Compound; Space group; Theory; Result
NaPb2MnF11; C2/m; r2SCAN+U; "DOS effective mass md* of the conduction band 0.67 m_0; conduction band effective density of states Nc at 300 K 1.4e+19 cm^-3; energy separation to the next conduction band of the same spin 0.91 eV; hole mass 4.4 m_0; valence band DOS mass 9.2 m_0; effective density of states in the valence band at 300 K 7e+20 cm^-3"
PaZrN3; C2/m, No. 12; r2SCAN; "DOS effective mass md* of the conduction band 1.1 m_0; conduction band effective density of states Nc at 300 K 2.9e+19 cm^-3; energy separation to the next conduction band 0.46 eV; hole mass 1.8 m_0; valence band DOS mass 4.9 m_0; effective density of states in the valence band at 300 K 2.7e+20 cm^-3"
LiTlSrO3; P21/m, No. 11; r2SCAN; "DOS effective mass md* of the conduction band 0.37 m_0; conduction band effective density of states Nc at 300 K 5.5e+18 cm^-3; energy separation to the next conduction band 1.84 eV; hole mass 2.9 m_0; valence band DOS mass 4.2 m_0; effective density of states in the valence band at 300 K 2.1e+20 cm^-3"
Sm3Ti3O8Se2; P21/m, No. 11; r2SCAN+U; "DOS effective mass md* of the conduction band 2.5 m_0; conduction band effective density of states Nc at 300 K 9.8e+19 cm^-3; energy separation to the next conduction band of the same spin 0.20 eV; hole mass 16 m_0; valence band DOS mass 15 m_0; effective density of states in the valence band at 300 K 1.5e+21 cm^-3"